{"compound": "BaPr₂CoS₅", "space_group": "I4/mcm", "method": "DFT (r2SCAN)", "Neel point ignoring 4f magnetism [K]": 42, "mean-field transition temperature T_MF without 4f moments [K]": 58, "Curie-Weiss temperature Θ_CW (4f moments not included) [K]": -58, "magnon bandwidth W [meV]": 9.9, "maximum spin wave speed c_max [km/s]": 6.4, "slowest magnon speed [km/s]": 4.6}
{"compound": "PrCo2B2C", "space_group": "I4/mmm", "method": "DFT (r2SCAN)", "remark": "The state that began with all its spins parallel has moments of quite other sizes, and lies 47 meV per spin above this order in r2SCAN, which is far less than in the model. So its spins don't follow the model, and none of these values can be relied on", "Neel point ignoring 4f magnetism [K]": 774, "mean-field transition temperature T_MF without 4f moments [K]": 918, "Curie-Weiss temperature Θ_CW (4f moments not included) [K]": 198, "magnon bandwidth W [meV]": 732, "maximum spin wave speed c_max [km/s]": 160, "slowest magnon speed [km/s]": 110}